Crystal	Symmetry	Theory	Result
Ga2NP	P3m1	PET-OMAD-S (machine-learned potential)	lowest zone-centre optic mode frequency (negative when imaginary) 91.36 cm⁻¹; mean linear thermal expansivity at 300 K 5.225 ppm/°C; CTE perpendicular to c at 300 K 1.522 ppm/°C; CTE ∥ c at 300 K 12.63 ppm/°C; heat-capacity-weighted average of the mode Grüneisen parameters at 300 K 0.763; isobaric heat capacity at 300 K 82.72 J/(mol K)
Mg-Pd-Bi compound MgPdBi	F-43m	DFT (PBEsol)	lowest zone-centre optic mode frequency (negative when imaginary) 133.7 cm⁻¹; mean linear thermal expansivity at 300 K 13.02 ppm/°C; heat-capacity-weighted average of the mode Grüneisen parameters at 300 K 1.723; isobaric heat capacity at 300 K 74.19 J/(mol K); third-law entropy at 298.15 K 119.13 J/(mol K)